| crystal | space group | system | method | remark | result |
|---|---|---|---|---|---|
| TlBiS2 | R-3m | Tl on Bi's site, in the growth that favours it most | r2SCAN+rVV10 with HSE06 band edges | further charges may be stable | formation energy with Fermi level at valence band top (charge 0) 0.24 eV; formation energy with Fermi level at valence band top (charge -1) 0.73 eV; formation energy with Fermi level at valence band top (charge -2) 0.96 eV |
| GeSiC | P3m1 | at 9 gigapascals | PBEsol | - | lowest optical phonon at the zone centre (negative if imaginary) 67.96 cm⁻¹ |
| InAu3Sc2 | P-3m1 | - | r2SCAN | - | energy of formation -0.8 eV/atom |
| ordered YTiSi0.5Ge0.5 | Imma | - | r2SCAN+SOC | - | volume 21 Å³/atom |